Simulation summary

[EV93] Ta3NbN4O4 in P1: ⟨ε∞⟩ = 8.723, polarization-averaged long-wavelength refractive index = 2.954
[PBEsol] ordered Cd0.8Hg0.2S0.6Te0.4 in #8, (010) slab, film 6.5 angstroms in thickness: conduction band minimum below the vacuum level = 4.02 eV
[r²SCAN] NaMgF3 in Pnma, (101) surface: surface energy = 0.68 J m⁻²
[r²SCAN] Y3Gd5O12 in #24, T/K = 600: median free path of the heat carriers = 62 nm, median heat-carrier speed = 2.9 km s⁻¹, τ_median of heat-conducting phonons = 19 ps
[r²SCAN] W3TiTl2O12 in #5: r2SCAN Eg w/o SOC = 3.33 eV
[PBEsol] FeLaGe3 in #107, (100) slab, film 6.5 angstroms in thickness: net magnetic moment μ = 0.31 μB/atom
[r²SCAN] Al4RuCo3 in #123: largest spin magnetic moment in an atom-centered sphere = 0.67 Bohr magnetons
[r²SCAN] ordered Zr0.25Ti0.75O2 in #8: atomic volume = 12.7 Å^3/atom
[r2SCAN+U] MoCaNa2F8 in #47: electron effective mass along a = 0.68 m0, effective electron mass in the b direction = 25 m0
[r2SCAN+U] LaW4O12 in Im-3m: magnetization = 0.032 T, electron spin polarisation at εF = 9 %
[r2SCAN+U] CaFeZrNbO7 in C2/c: hole effective mass along the c axis = 2.1 m0, hole effective mass perpendicular to the bc plane = 15 m0
[r²SCAN] Mg2Cu3Si in P63/mmc: spectral position of the reflectivity minimum = 670 nm, R at the reflectance dip = 56 %